DFT results

[r2SCAN shifted to the HSE06 gap] Ag₂SeCl (P2₁/c, No. 14): index of refraction at 20° to the a-axis for a wavelength of 589 nm = 2.55, refractive index for 589 nm light polarised parallel to the b-axis = 2.93, refractive index at 27° from [001] at a wavelength of 589 nm = 3.44
[r2SCAN] Sc5NS4 (I4/mmm): Vzz(N) = -3.99 ×10²¹ V/m², EFG asymmetry (N) = 0.00, unsigned quadrupole coupling constant (QCC) of N = 1.97 MHz, highest nuclear quadrupole resonance frequency of nitrogen = 1.48 MHz
[r2SCAN] LaCu₂InO₄ (P3̄m1, No. 164): hull distance = 131 meV per atom, atomisation energy per atom = 5.00 eV atom⁻¹, density ρ = 5.76 g/cm³
[an optimally tuned hybrid (PBE-based, with a spin-orbit correction)] Bi₃InS₆ (P2₁/m, No. 11): theoretical difference between the minimum direct gap and the fundamental gap with the optimally tuned hybrid functional = 0.08 eV
[r2SCAN] Tb2O2S (P-3m1), at 300 K: 50% thermal conductivity accumulation frequency at 100 nm grain size = 92 cm-1, 90% thermal conductivity accumulation frequency at 100 nm grain size = 183 cm-1
[r2SCAN] ScPt₂Si₃ (C2/m, No. 12): density of states at the Fermi level = 0.23 per eV per atom
[r2SCAN] Ni₅Al₃ (Cmmm, No. 65): cell volume per atom = 11 Å3/atom
[r2SCAN with HSE06 band edges] KScO₂ (R3̄m, No. 166), interstitial hydrogen (Hᵢ), in the growth that favours it most: energy of defect formation with the Fermi level at the gap centre = 1.42 eV
[r2SCAN+rVV10] Sr₂GeSe₂S₂ (Ama2, No. 40), at 300 K: 50% thermal conductivity accumulation frequency at 100 nm grain size = 41 cm-1, 90% thermal conductivity accumulation frequency at 100 nm grain size = 117 cm-1
[r2SCAN+U] LiNiPt₂O₆ (C2/m, No. 12): electron band mass = 3.00 m₀
[r2SCAN+rVV10 with HSE06 band edges] Ge₄Se₉ (Pca2₁, No. 29), oxygen at the selenium position (O_{Se}), site 4a at 0.15 0.3 0.09, in the growth that favours it most (remark: further charges may be stable): energy of defect formation with the Fermi level at the gap centre = 0.64 eV
[r2SCAN] Sc₄Ir₅In (P4/mmm, No. 123): width of the hyperbolic region = 0.00 eV, average imaginary part of the interband relative permittivity (800–2500 nm) = 59